According to LDA, AgCsO2 [C2/c] has a unit cell volume of 362.7 Å³, a number of atoms in the cell of 16 and a volume per atom of 22.67 Å³.
At the GFN1-xTB (tight binding) level, Pt3NbS8 [P-3m1] (remark: doubtful: it relaxed to a cell whose proportions differ from the given one's by over 8%) shows a unit cell volume (12 atoms) of 196.5 Å³.
At the LDA level, ZrSe [P63/mmc] shows a unit cell volume (Z = 2) of 76.73 Å³.
At the PET-OMat-S (machine-learned potential) level, PtAl2Ti [P4/mmm] shows a cell volume (4 atoms) of 61.12 Å³ and a volume per atom of 15.28 Å³.
At the r²SCAN level, SnNa2F6 [P42/mnm] shows a conventional cell volume (18 atoms) of 256.1 Å³ and a volume per atom of 14.23 Å³.
At the r2SCAN+rVV10 level, LaRbS2 [R-3m] shows a unit cell volume (hexagonal axes, 12 atoms) of 364.2 Å³.
According to PBE, ScCo2TmO6 [Pmc21] has a cell volume V (Z = 2) of 196.4 Å³.
According to PET-OMAD-S (machine-learned potential), ordered W0.25Mo0.75N [P63mc] has a conventional cell volume (16 atoms) of 157.7 Å³ and a volume per atom of 9.858 Å³.
According to PBEsol, Zn2Cd2SSe3 [R3m] has a volume of the conventional unit cell (hexagonal axes) of 583.1 Å³, a number of formula units Z of 3 and a volume per atom of 24.29 Å³.
According to PBE, Pd [Fm-3m] has a cell volume V (4 atoms) of 61.42 Å³ and a volume per atom of 15.36 Å³.
At the r²SCAN level, VB3 [C2/m] shows a unit cell volume of 123.3 Å³ and a number of atoms in the cell of 16.
At the r²SCAN level, Sn2CuCoZr2 [I-42d] shows a conventional cell volume (Z = 4) of 464.4 Å³ and a volume per atom of 19.35 Å³.
According to r²SCAN, CaMnO3 [R-3c] has a unit-cell volume (hexagonal axes) of 307.5 Å³ and a number of atoms in the cell of 30.
According to OFR2, In2Au3Pd4 [C2/m] has a cell volume of 297.2 Å³ and a number of atoms in the cell of 18.
At the PBEsol level, ScSiGeNbO8 [I-4m2] shows a unit cell volume of 259.1 Å³, a number of formula units Z of 2 and a volume per atom of 10.80 Å³.
At the PBEsol level, NiRuSi2 [P21] shows a unit cell volume (8 atoms) of 95.68 Å³.
At the vdW-DF3-opt1 level, AlCo3MoTa3 [P-6m2] shows a cell volume of 114.7 Å³, a number of formula units Z of 1 and a volume per atom of 14.33 Å³.
At the LDA level, AlCuPt2 [Fm-3m] shows a unit cell volume of 212.4 Å³, a number of atoms in the cell of 16 and a volume per atom of 13.27 Å³.
According to r2SCAN+rVV10, Be8Zn2PoTe9 [P1] has a cell volume (20 atoms) of 474.4 Å³.
According to PBEsol, Pd3Mg2Sb [P-3m1] has a volume of the conventional unit cell of 98.05 Å³ and a number of atoms in the cell of 6.
According to vdW-DF-cx, InYK2O4 [P2/m] has a unit cell volume of 121.6 Å³, a number of formula units Z of 1 and a volume per atom of 15.21 Å³.
According to PET-MAD-S 1.6 (machine-learned potential), Al4Ga2N5As [Cm] has a unit-cell volume (Z = 2) of 293.2 Å³.
At the PET-OMAD-S (machine-learned potential) level, NbTiGe4 [F222] shows a cell volume V of 376.6 Å³ and a number of formula units Z of 4.
According to r²SCAN, Ga2Mg3Y [Immm] has a cell volume V (24 atoms) of 519.8 Å³ and a volume per atom of 21.66 Å³.
At the r2SCAN+U+rVV10 level, VBaHO2 [P4/mmm] shows a unit cell volume (Z = 1) of 61.95 Å³.
At the PET-OMat-S (machine-learned potential) level, Zn2VO4 [Fd-3m] shows a volume of the unit cell (56 atoms) of 620.4 Å³.
According to PET-MAD-S 1.6+D3(BJ) (machine-learned potential), zinc-blende AgBr has a cell volume of 238.5 Å³ and a number of formula units Z of 4.
According to rev-vdW-DF2, AuO2F6 [P-1] has a conventional cell volume (Z = 1) of 116.8 Å³.
At the r2SCAN+rVV10 level, Ag2RhSiSe5 [C2/m] shows a volume of the conventional unit cell (36 atoms) of 788.4 Å³.
At the r²SCAN level, DyNaSiO4 [Pnma] shows a unit cell volume of 366.2 Å³ and a number of atoms in the cell of 28.
According to r²SCAN, AgPtSb [F-43m] has a conventional cell volume of 251.8 Å³, a number of formula units Z of 4 and a volume per atom of 20.98 Å³.
According to r²SCAN, Al2C3 [C2/m] has a unit cell volume (Z = 2) of 90.63 Å³.